Calculated properties

Formula	Space group	Method	Result
Sc2OsIr	Fm-3m	r2SCAN meta-GGA	nearest neighbours (Sc–Ir) 2.77 Å; nearest neighbours (Sc–Os) 2.77 Å
La₃BeAlS₇	P6₃	r2SCAN meta-GGA	nearest neighbours (Be–S) 2.10 Å; nearest neighbours (Al–S) 2.41 Å; nearest neighbours (La–S) 2.79 Å
V₂FeGa	F-43m	r2SCAN meta-GGA	nearest neighbours (V–Fe) 2.56 Å; nearest neighbours (V–Ga) 2.56 Å; nearest neighbours (V–V) 2.56 Å
NaRa2NpO6	Fm-3m	r2SCAN meta-GGA	nearest neighbours (Np–O) 2.01 Å; nearest neighbours (Na–O) 2.33 Å; nearest neighbours (Ra–O) 3.07 Å
FeCo₇	Pmmm	r2SCAN meta-GGA	nearest neighbours (Co–Co) 2.46 Å; nearest neighbours (Fe–Fe) 2.49 Å
CaInBi	Cmcm	r2SCAN+rVV10	nearest neighbours (In–In) 2.81 Å; nearest neighbours (In–Bi) 2.99 Å; nearest neighbours (Ca–Bi) 3.23 Å
BaAgZnF7	P21/c	r2SCAN meta-GGA	nearest neighbours (Zn–F) 1.91 Å; nearest neighbours (Ag–F) 2.04 Å; nearest neighbours (Ba–F) 2.64 Å
NaEu₄S₅	I4/m	r2SCAN+rVV10	nearest neighbours (Eu–S) 2.87 Å; nearest neighbours (Na–S) 2.90 Å
Rb4HgBi2	R-3m	r2SCAN+rVV10	nearest neighbours (Hg–Bi) 2.74 Å; nearest neighbours (Rb–Bi) 3.68 Å
Mg₇Au₂Ga	P3m1	r2SCAN meta-GGA	nearest neighbours (Mg–Au) 2.66 Å; nearest neighbours (Mg–Ga) 2.74 Å; nearest neighbours (Mg–Mg) 2.91 Å
TiGeTe	P4/nmm	r2SCAN+rVV10	nearest neighbours (Ge–Ge) 2.57 Å; nearest neighbours (Ti–Ge) 2.73 Å; nearest neighbours (Ti–Te) 2.85 Å
LaCo₂AlC	Cmcm	r2SCAN meta-GGA	nearest neighbours (Co–C) 1.76 Å; nearest neighbours (Co–Al) 2.51 Å; nearest neighbours (La–C) 2.75 Å
FeMoO₄Cl	P4/nmm	r2SCAN+U+rVV10	nearest neighbours (Mo–O) 1.76 Å; nearest neighbours (Fe–O) 1.96 Å; nearest neighbours (Fe–Cl) 2.28 Å
PrCu₃Fe₄O₁₂	Im-3	r2SCAN+U	nearest neighbours (Cu–O) 1.87 Å; nearest neighbours (Fe–O) 2.00 Å; nearest neighbours (Pr–O) 2.62 Å
C₃₀H₂₈N₂NiS₄	P-1	r2SCAN+rVV10	nearest neighbours (H–C) 1.08 Å; nearest neighbours (N–C) 1.32 Å; nearest neighbours (C–C) 1.39 Å; nearest neighbours (C–S) 1.72 Å; nearest neighbours (Ni–S) 2.19 Å
Y2MgPd2	P4/mbm	r2SCAN meta-GGA	nearest neighbours (Pd–Pd) 2.85 Å; nearest neighbours (Y–Pd) 2.87 Å; nearest neighbours (Mg–Pd) 3.00 Å
nickel(II) chromate	C2/m	r2SCAN+U	nearest neighbours (Cr–O) 1.61 Å; nearest neighbours (Ni–O) 1.98 Å
SrSnSi	C2/m	r2SCAN meta-GGA	nearest neighbours (Si–Si) 2.39 Å; nearest neighbours (Sn–Si) 2.67 Å; nearest neighbours (Sr–Si) 3.15 Å
Sc₃BiPO	P2₁/m	r2SCAN meta-GGA	nearest neighbours (Sc–O) 2.04 Å; nearest neighbours (Sc–P) 2.59 Å; nearest neighbours (Sc–Bi) 2.99 Å
niobium(V) oxytriiodide	C2	r2SCAN+rVV10	nearest neighbours (Nb–O) 1.80 Å; nearest neighbours (Nb–I) 2.66 Å
Ba₂ErCu₃O₆	P4/mmm	r2SCAN meta-GGA	nearest neighbours (Cu–O) 1.80 Å; nearest neighbours (Er–O) 2.38 Å; nearest neighbours (Ba–O) 2.76 Å
Ba4YPu3O12	P-1	r2SCAN+U	nearest neighbours (Pu–O) 2.12 Å; nearest neighbours (Y–O) 2.25 Å; nearest neighbours (Ba–O) 2.79 Å
Ba₂AuGa₄Ge₃	P-4m2	r2SCAN meta-GGA	nearest neighbours (Ga–Ge) 2.64 Å; nearest neighbours (Au–Ga) 2.66 Å; nearest neighbours (Ba–Au) 3.49 Å
cesium tribromocuprate(II)	C222₁	r2SCAN+rVV10	nearest neighbours (Cu–Br) 2.39 Å; nearest neighbours (Cs–Br) 3.62 Å